DFT results

- tetragonal GaZn2CuNi3Ta (#129): DFT (r2SCAN) net magnetization 0.00 Bohr magnetons per atom
- VGaF6 (R-3): DFT (r2SCAN) calculated density 4.060 g/cm^3, mean nearest-neighbor separation 1.896 Å, lattice parameter a 5.003 Å, unit-cell parameter c 13.28 Å, average of the 6 shortest interatomic distances from the V site 1.939 Å
- hexagonal YHSe (#187), hole carriers: HSE06 with spin–orbit coupling maximum power factor divided by relaxation time at 300 K 2.8 ×10¹⁰ W/(m K² s), maximum power factor divided by relaxation time at 600 K 7.4 ×10¹⁰ W/(m K² s), maximum power factor divided by relaxation time at 900 K 13 ×10¹⁰ W/(m K² s)
- Ag2Si (P4/nmm): vdW-DF3-opt1 near-Fermi-level density of states (DOS, window half-width ≈ 0.2 eV) 0.396 states/eV per atom
- Al3Sc(111) on InTaO4(010) (wolframite structure): r2SCAN+rVV10 with HSE06 band edges φBn 1.08 eV
- monoclinic Al2CaO4 (#11): DFT (r2SCAN) ε∞ 3.08, ionic permittivity 6.77, refractive index 1.76, optical birefringence 0.020, reflectance in the transparent region below the gap 0.075, optical polarizability 7.07 Å³ per formula unit; vs experiment: Al2CaO4 (P21/c): refractive index = 1.643 (at 589 nm, single value), size of the birefringence = 0.02 (single crystal, at 589 nm)
- rhombohedral In2Hf2N (#166), lattice parameters set to Ti2In2N values: r2SCAN+D3(BJ)-ATM near-Fermi-level density of states (DOS, window half-width ≈ 0.2 eV) 0.341 states/eV per atom
- Sr2TiO(PO4)2 (Cc), interstitial O: r2SCAN with HSE06 band edges ZPL of the conduction-band-to-defect transition (initial charge state +1) 2.92 eV, E_rel (e⁻ capture at q = +1) 1.38 eV, average vibrational quantum for electron capture by a centre of charge +1 74 meV, lower bound on the Huang–Rhys factor S for electron capture in charge state +1 18.5, classical barrier height Eb for radiationless electron capture at defect charge +1 0.43 eV, luminescence band maximum for radiative capture of an electron by the defect with charge +1 1.55 eV